Calculated properties

CuS2(101) surface [#58], S termination above Cu | DFT-r2SCAN | outer atoms move out from slab middle (S) 0.03 Å
arsenopyrite-type FeSbS(100) surface, Sb termination above Fe | DFT-r2SCAN | outer atoms move out from slab middle (Sb) 0.03 Å
IrPtNiO6(10-12) surface [#163], 2 O termination above 2 O and PtIr | DFT-r2SCAN | outer atoms move out from slab middle (O) -0.06 Å
Cu3BaO4(111) surface [#65], O termination above Cu | DFT-r2SCAN | outer atoms move out from slab middle (O) -0.42 Å
AgBiF4 [I41/amd], (112) surface, ending in F over F and AgBi | DFT-r2SCAN | outer atoms move out from slab middle (F) -0.13 Å
InCo2Np2(100) surface [#127], a half layer of In termination above Co | DFT-r2SCAN | outer atoms move out from slab middle (In) 0.02 Å
rock-salt ScSb(111) surface, a half layer of Sb termination above Sc | r2SCAN+rVV10 | outer atoms move out from slab middle (Sb) 0.04 Å
ordered BaZr0.5Ti0.5O3(110) surface [#225], 2 O termination above Ba2ZrTiO2 | DFT-r2SCAN | outer atoms move out from slab middle (O) -0.16 Å
IrSr2N2(110) surface [#139], IrSr2N2 termination above IrSr2N2 | DFT-r2SCAN | outer atoms move out from slab middle (Sr) -0.11 Å | outer atoms move out from slab middle (Ir) 0.12 Å | outer atoms move out from slab middle (N) -0.12 Å
ordered CdTe0.5Se0.5(112) surface [#115], Cd termination above CdTeSe | r2SCAN+rVV10 | outer atoms move out from slab middle (Cd) -0.60 Å
Al5O8(10-10) surface [#186], a half layer of O termination above O | DFT-r2SCAN | outer atoms move out from slab middle (O) 0.22 Å
TiCaTeO6(11-22) surface [#149], O termination above 2 O | DFT-r2SCAN | outer atoms move out from slab middle (O) -0.12 Å
Nb3IrS8(001) surface [#15], S termination above 2 S | r2SCAN+rVV10 | outer atoms move out from slab middle (S) 0.01 Å
Cd2GeAs4(001) surface [#62], 2 As termination above 2 Cd | DFT-r2SCAN | outer atoms move out from slab middle (As) 0.22 Å
MgCu2-type Pt2Sr(111) surface, a half layer of Pt termination above Sr | DFT-r2SCAN | outer atoms move out from slab middle (Pt) -0.15 Å
normal spinel In2MgO4(110) surface, a half layer of InO2 termination above MgInO2 | DFT-r2SCAN | outer atoms move out from slab middle (O) -0.05 Å | outer atoms move out from slab middle (In) -0.13 Å
PtB(112) surface [#139], B termination above 2 Pt | DFT-r2SCAN | outer atoms move out from slab middle (B) -0.37 Å
SnRh(100) surface [#198], SnRh termination above Sn | DFT-r2SCAN | outer atoms move out from slab middle (Sn) 0.00 Å | outer atoms move out from slab middle (Rh) -0.27 Å
TiVN2 [P4/mmm], (100) surface, ending in half a plane of VN over TiN | DFT-r2SCAN | outer atoms move out from slab middle (V) -0.33 Å | outer atoms move out from slab middle (N) -0.14 Å
BaCF(111) surface [#12], F termination above Ba | DFT-r2SCAN | outer atoms move out from slab middle (F) -0.18 Å
alpha-LaB3O6(010) surface, 2 B termination above 2 O | DFT-r2SCAN | outer atoms move out from slab middle (B) -0.40 Å
VRbO3(010) surface [#57], O termination above Rb | DFT-r2SCAN | outer atoms move out from slab middle (O) 0.00 Å
L10 NiPt [P4/mmm], (100) surface, ending in half a plane of Ni over Pt | DFT-r2SCAN | outer atoms move out from slab middle (Ni) -0.28 Å
C4H8Cl2NpO3(001) surface [#15], HCl termination above H | r2SCAN+rVV10 | outer atoms move out from slab middle (H) 0.28 Å | outer atoms move out from slab middle (Cl) 0.36 Å